1. GdCoSi [P4/nmm, #129]: r2SCAN meta-GGA largest local spin moment inside an integration sphere 7.21 Bohr magnetons
2. hexagonal close-packed Ru: r2SCAN meta-GGA percent change in lattice parameter a per 1% change in volume 0.35, relative change in cell parameter c (%) for a relative volume change of 1% 0.30
3. C5H3ClCuN2O2 [Pc]: r2SCAN+rVV10 formation energy from the elements -0.33 eV atom⁻¹
4. HgInAsSe [R3m, #160], point defect As_Se, growth conditions giving the lowest defect formation energy: r2SCAN+rVV10 with HSE06 band edges ΔEf(q = +1) with the Fermi energy at the VBM 1.00 eV, ΔEf(q = 0) with the Fermi energy at the VBM 0.79 eV, ΔEf(q = -1) with the Fermi energy at the VBM 0.81 eV